crystal; space group; method; temperature derivative of thermal pressure in the a direction at 300 K [MPa/K]; b-axis thermal pressure coefficient at 300 K [MPa/K]; c-axis thermal pressure coefficient at 300 K [MPa/K]
columbite-type calcium metaniobate; -; r²SCAN; 2.6; 2.4; 2.8
orthorhombic Ru7IrO16; Immm; r²SCAN; 3.5; 3.5; 2.3